HISS+SOC run on HfW [Fd-3m] finished: wavenumber of the lowest-lying optical phonon at the Brillouin zone centre (negative if imaginary) = 101.5 cm-1
DFT-PBEsol run on intermetallic ScIr2Ga2 [No. 139] finished: wavenumber of the lowest-lying optical phonon at the Brillouin zone centre (negative if imaginary) = 56.36 cm-1
DFT-PBEsol run on ZrBaSb2O8 [No. 164] finished: wavenumber of the lowest-lying optical phonon at the Brillouin zone centre (negative if imaginary) = -76.18 cm-1, ε∞ (isotropic average) = 3.709, long-wavelength index of refraction (isotropic average) = 1.926, birefringence (ne − no) = -0.045
hybrid DFT (HSE06) run on intermetallic CaAuAl [No. 129] finished: wavenumber of the lowest-lying optical phonon at the Brillouin zone centre (negative if imaginary) = 64.39 cm-1